Simulation summary

Ir2SiO6 [Pnma], spin polarisation off by r2SCAN => formation energy -1.41 eV/atom
AlGa3N2As2 [P3m1], at 4 GPa by r2SCAN => calculated band gap 0.00 eV
VNiB [Pnma], double counting: fixed, bands: pbesol, kelvin: 600 by PBEsol+DMFT at 600 K with a fixed double counting, paramagnetic => paramagnet's gap by DMFT 0.0 eV, mass enhancement by DMFT 1.25, electronic heat capacity coefficient γ by DMFT, per formula unit 1.6 mJ/(mol K²), paramagnet's largest lasting local moment along one axis by DMFT 0.14 μB, largest instantaneous local moment along one axis by DMFT 1.81 μB
Ca4SbAsO [I4mm] by r2SCAN => mean on site force constant (Ca) 87 N/m, mean on site force constant (Sb) 84 N/m, mean on site force constant (As) 77 N/m, mean on site force constant (O) 122 N/m
Ag4Pd2Sc3 [C2/c] by r2SCAN => field gradient Vzz (Pd) 11.3 ×10²¹ V/m², field gradient's asymmetry (Pd) 0.57, quadrupole coupling size (Pd) 180 MHz, highest NQR line (Pd) 51.1 MHz
monoclinic hafnium oxide, Ba_Hf–Ca_Hf by PBE0 (remark: the host may rearrange around Ba_Hf–Ca_Hf(0); the host may rearrange around Ba_Hf–Ca_Hf(-2)) => transition level above valence band (0/-2) 1.95 eV
K2Se2O7 [C2/c] by r2SCAN => electron density of states mass 0.76 m_e, effective density of conduction states at 300 K 1.7e+19 per cm³, distance to the next conduction band 0.67 eV, hole mass 22 m_e, hole density of states mass 19 m_e, effective density of valence states at 300 K 2e+21 per cm³
RbBaPO4 (rubidium barium phosphate) [Pnma] by r2SCAN (remark: without LO-TO splitting) => highest zone-center phonon 1064 cm-1
Cu2Ag2O3 [I41/amd] by r2SCAN => magnetic moment 0.00 μB/atom
Rb5Sb2Br2 [Cmce] by r²SCAN+rVV10 => electrons per atom (filled shells, Br 4p) 5.8, band centre from the Fermi level (filled shells, Br 4p) -4.05 eV
Pd2AgSb2 [C2/m] by r2SCAN => field gradient Vzz (Pd) 2.36 ×10²¹ V/m², field gradient's asymmetry (Pd) 0.69, quadrupole coupling size (Pd) 37.6 MHz, highest NQR line (Pd) 10.5 MHz, field gradient Vzz (Ag) 5.92 ×10²¹ V/m², field gradient's asymmetry (Ag) 0.81
U2MnK2Se6 [C2/m] by HSE06 => calculated least direct gap 1.90 eV
WSSe [Pnnm], two-dimensional crystal, 2 monolayers by mTASK => hole mass (harmonic mean over directions) 0.971 m_e
NiS (nickel(II) sulfide) [P63/m] by r2SCAN => mean Bader basin volume (Ni) 12.0 Å³, mean Bader basin volume (S) 22.7 Å³
Cu2Pt [P-3m1] by r2SCAN => volume 13.0 Å³/atom
RbMnF4·H2O [C2/c] by HSE06 => sizes of the largest moments within atomic spheres (Mn) 3.29 μB [expt.: RbMnF4(H2O) (phase not stated): ordered moment = 3.46 μB (powder, for Mn, neutron diffraction)]
AlGaP2 [R3m], P_Al center, at the defect's most favorable μ limit by r²SCAN with HSE06 band edges => formation energy with Fermi level at valence band top (charge +2) -0.45 eV, formation energy with Fermi level at valence band top (charge +1) 0.72 eV, formation energy with Fermi level at valence band top (charge 0) 2.16 eV, formation energy with Fermi level at valence band top (charge -1) 4.25 eV, formation energy with Fermi level at valence band top (charge -2) 6.83 eV
PtCs2Cl2Br2 [Pmm2] by HSE06 => lattice constant a 4.865 Å, lattice constant b 7.691 Å, lattice constant c 7.688 Å, density 3.993 g/cm³, mean distance to the nearest neighbour 2.720 Å, mean distance from Cl to its nearest neighbour 2.321 Å
TiW6Re3 [R-3m] by r2SCAN => formation energy -0.12 eV/atom
NiCo14Cr [P4/mmm] by r2SCAN => formation energy 0.06 eV/atom
HfZrO4 (HZO) [Pc], La_Zr–Y_Zr, atomically ordered alloy by HSE06 => binding energy (positive if they attract) (Fermi level at mid-gap) -0.15 eV, binding energy (positive if they attract) (Fermi level at the conduction band's bottom) -0.15 eV, binding energy (positive if they attract) (between neutral defects) 0.66 eV
SnTa3S6 [P63/mcm], electrons by r²SCAN with spin–orbit coupling (remark: The undoped crystal's own electrons and holes change the coefficient by 10 μV/K or more up to 10²¹ per cm³ at 300 K, up to 10²¹ at 600 K and up to 10²¹ at 900 K, and the second set's often at heavier doping and lower temperature too. Those values, of which some even have their sign reversed, hang on the overlap, and on giving electrons and holes the same relaxation time. r2SCAN can close a real gap. HSE06 gives these bands no gap) => Seebeck coefficient at 900 K (doping 1e+18 per cm³) 32 μV/K, Seebeck coefficient at 900 K (doping 1e+19 per cm³) 32 μV/K, Seebeck coefficient at 900 K (doping 1e+20 per cm³) 33 μV/K, Seebeck coefficient at 900 K (doping 1e+21 per cm³) 40 μV/K
CoTi3N [Cmcm], (0 1 1)-oriented surface by r2SCAN => work function 3.89 eV
MgCd3Te4 [P-43m] by r²SCAN and r²SCAN+rVV10 (remark: signs depend on the cell's orientation) => Pockels coefficient (r41) -4.58 pm/V
K3Fe2O4 [Fdd2] by r²SCAN+U => electron mass (along b) 1.0 m_e, electron mass (along a) 1.1 m_e, electron mass (along c) 1.1 m_e
half-Heusler copper manganese antimonide, (1 1 0)-oriented surface, top layer a half-occupied layer of MnCuSb, then MnCuSb by r2SCAN => moment within spheres of topmost atoms (Mn) 4.06 μB
PdLa3Ba [Pm-3m], same cell size and shape as BaSr3Pd by AM05 => density of states within about 0.2 eV of the Fermi level 2.280 states/eV per atom
KNaCdTe2 [I-4m2] by HSE06 => calculated least direct gap 1.78 eV, calculated band gap with spin-orbit coupling 1.61 eV, calculated least direct gap with spin-orbit coupling 1.61 eV
NiCoSi4 [R-3m] by r2SCAN => reflectance (450 nm) 43 %, reflectance (550 nm) 35 %, reflectance (633 nm) 30 %, reflectance (650 nm) 29 %
Ag2SnSe2 [C2/c] by HSE06 => calculated least direct gap 0.26 eV, calculated band gap with spin-orbit coupling 0.00 eV
Al2CoTa [P4/mmm] by r2SCAN => reflectance (450 nm) 50 %, reflectance (550 nm) 49 %, reflectance (633 nm) 53 %, reflectance (650 nm) 53 %
GaFe3Li4O8 [P-4m2], (1 1 1)-oriented surface by r²SCAN+U => surface energy 1.54 J/m2